* ZrAuGa in P-6m2: r²SCAN unit-cell volume (6 atoms) 111.1 Å³, volume per atom 18.51 Å³
* tetragonal SiS2 in I-42d: GGA-PBE unit-cell volume 275.6 Å³, number of atoms in the cell 12
* Pd₇Sn in Fm3̄m, #225: HSE unit-cell volume 493.9 Å³, number of atoms in the cell 32, volume per atom 15.43 Å³
* GeSeS in P4₂/nmc, #137: r²SCAN unit-cell volume 622.1 Å³, number of formula units Z 8, volume per atom 25.92 Å³
* LiIrAl₂ in Fm3̄m, #225: r²SCAN unit-cell volume 216.2 Å³, number of atoms in the cell 16, volume per atom 13.51 Å³
* antiperovskite La₃InC: DFT-LDA unit-cell volume (Z = 1) 136.5 Å³
* Ga6PAs5 in P-4m2: r²SCAN unit-cell volume (Z = 1) 267.7 Å³, volume per atom 22.31 Å³
* LiYPtGe in F4̄3m, #216: GGA-PBEsol unit-cell volume 268.5 Å³, number of formula units Z 4
* FrKLuAgCl6 in F-43m: PET-MAD-S 1.6 (machine-learned potential) unit-cell volume 1177 Å³, number of atoms in the cell 40, volume per atom 29.42 Å³
* HgBeO₂ in I4̄2d, #122: r²SCAN unit-cell volume 173.0 Å³, number of formula units Z 4
* CaFe₂GeO₆ in C2, #5: PBE+U unit-cell volume (40 atoms) 494.4 Å³
* V₃BO in Cmcm, #63: r²SCAN unit-cell volume 203.4 Å³, number of formula units Z 4, volume per atom 10.17 Å³
* LaRu₂In₂B in P4/mmm, #123: BEEF-vdW unit-cell volume 115.3 Å³, number of atoms in the cell 6
* olivine-type Mg₂GeSe₄: HSE unit-cell volume 671.4 Å³, number of atoms in the cell 28
* Ta4Cu in Fmmm: r²SCAN unit-cell volume (20 atoms) 336.3 Å³
* Zr₂IrZn in P2₁/m, #11: GGA-PBEsol unit-cell volume (8 atoms) 146.0 Å³
* Li3LuO3 in C2/c: HSEsol unit-cell volume (Z = 8) 549.9 Å³, volume per atom 9.820 Å³
* LaSbS₂F₂ in Pmn2₁, #31: GGA-PBEsol unit-cell volume (12 atoms) 223.1 Å³
* YScGaN₃ in Imm2, #44: GGA-PBE unit-cell volume 146.0 Å³, number of atoms in the cell 12, volume per atom 12.16 Å³
* WMoRh2 in I4/mmm: GGA-PBEsol unit-cell volume 114.8 Å³, number of atoms in the cell 8
* Ru₂P₂Se in C2/m, #12: r2SCAN+rVV10 unit-cell volume (20 atoms) 310.0 Å³, volume per atom 15.50 Å³
* Ag₂AlGaTe₄ in I4̄, #82: WC unit-cell volume 482.1 Å³, number of formula units Z 2, volume per atom 30.13 Å³
* TiMoCu₄Ag₂ in P4̄m2, #115: HSE unit-cell volume (Z = 1) 122.5 Å³
* Si4GePd3 in R3: r²SCAN unit-cell volume (hexagonal axes) 366.1 Å³, number of atoms in the cell 24